{"formula": "Ba3Ta2S8", "sg": "R-3m", "xc": "r²SCAN+rVV10", "EFG Vzz (Ta) [×10²¹ V/m²]": -7.24, "(Vxx − Vyy)/Vzz at the Ta site": 0.00, "size of the Ta NMR quadrupolar coupling CQ [MHz]": 555, "highest nuclear quadrupole resonance frequency of tantalum [MHz]": 119}
{"formula": "Al2CO", "sg": "R-3m", "case": "aluminum-site beryllium", "xc": "a hydrogen-like model (on r²SCAN's band mass)", "remark": "a hydrogen-like estimate", "depth ΔE of the deepest defect level from the closer of Ec and Ev [eV]": 0.07, "ionisation energy of the Be acceptor (EA − E_VBM) [eV]": 0.07}
{"formula": "CuNi4Al5", "sg": "P4/mmm", "xc": "r2SCAN meta-GGA", "formation energy [eV atom⁻¹]": -0.6}
{"formula": "ScI3", "sg": "R-3", "case": "I vacancy", "xc": "r²SCAN+rVV10 with HSE06 band edges", "ε(+1/0) − Ev [eV]": 2.29, "donor ionization energy (+1/0) [eV]": 0.75}